DFT results

We ran DFT (PBE) on the rubidium thulium oxide RbTmO2 (R-3m, rhombohedral) (remark: 4f moments left out) and found that its net magnetic moment is 0.00 μB per formula unit. We ran r2SCAN meta-GGA on VInO2 (R-3m) (remark: another spin order may be lower) and found that its net magnetic moment is 1.84 μB per formula unit. We ran rev-vdW-DF2 on the manganese niobium selenide MnNbSe4 (P-6m2, hexagonal) (remark: another spin order may be lower) and found that its net magnetic moment is 2.29 μB per formula unit. We ran HSE06 hybrid DFT on the gallium aluminum antimonide GaAlSb2 (P-4m2, tetragonal) and found that its net magnetic moment is 0.00 μB per formula unit. We ran rMS-RPBEl on intermetallic HfMnFe6Al4 (C2/m, monoclinic) (remark: another spin order may be lower) and found that its net magnetic moment is 4.60 μB per formula unit. We ran PBEsol+SOC on UFeSn (P-62m) (remark: doubtful) and found that its net magnetic moment is 0.00 μB per formula unit. We ran r²SCAN+SOC on the francium manganese chloride Fr2MnCl6 (Fm-3m, cubic) (remark: other calculations of this phase find no net moment) and found that its net magnetic moment is 3.00 μB per formula unit. We ran DFT (PBEsol) on HgMnPI (P3m1, trigonal) (remark: another spin order may be lower) and found that its net magnetic moment is 3.00 μB per formula unit. When the yttrium nickel silicide Y2Ni5Si3 (Ibam, orthorhombic) is calculated with r2SCAN meta-GGA, the net magnetic moment is 0.00 μB per formula unit. When the sodium rhodium fluoride NaRhF6 (I-4m2, tetragonal) is calculated with r2SCAN meta-GGA, the net magnetic moment is 0.00 μB per formula unit. We ran r2SCAN meta-GGA on the rubidium zirconium oxide RbZr6O12 (R-3, rhombohedral) and found that its net magnetic moment is 0.00 μB per formula unit. When Ni4Co4PtFe7Pd4 (I4mm, tetragonal) is calculated with DFT (PBEsol) (remark: another spin order may be lower), the net magnetic moment is 30.68 μB per formula unit. We ran r2SCAN meta-GGA on intermetallic TiCuBe4 (Cmmm, orthorhombic) and found that its net magnetic moment is 0.00 μB per formula unit. When Ni3Al6Si (Fmm2) is calculated with r2SCAN meta-GGA, the net magnetic moment is 0.00 μB per formula unit. We ran r2SCAN meta-GGA on the chromium nitride CrN (P-6m2, hexagonal) and found that its net magnetic moment is 0.00 μB per formula unit. We ran r²SCAN+rVV10 on Cs3Sb2Br9 (P-3m1) and found that its net magnetic moment is 0.00 μB per formula unit. We ran r2SCAN meta-GGA on Hf2Mn7 (C2/m) and found that its net magnetic moment is 1.90 μB per formula unit. We ran r²SCAN+rVV10 on the mercury gold sulfide Hg3Au2S4 (P-42c, tetragonal) and found that its net magnetic moment is 0.00 μB per formula unit. We ran r²SCAN+rVV10 on ClF (I4mm) and found that its net magnetic moment is 0.00 μB per formula unit. We ran WC on the iron gallium oxide FeGaO3 (P63/mmc, hexagonal) (remark: other calculations of this phase find no net moment) and found that its net magnetic moment is 4.89 μB per formula unit. We ran r²SCAN+rVV10 on CsRbCd2Br6 (R32) and found that its net magnetic moment is 0.00 μB per formula unit. We ran r2SCAN meta-GGA on MnCrSbO6 (P42nm) and found that its net magnetic moment is 0.00 μB per formula unit. When Ni7Si (P-6m2) is calculated with DFT (PBEsol) (remark: another spin order may be lower), the net magnetic moment is 2.16 μB per formula unit. When intermetallic MgAg5Zn4 (C2/m, monoclinic) is calculated with r2SCAN meta-GGA, the net magnetic moment is 0.00 μB per formula unit.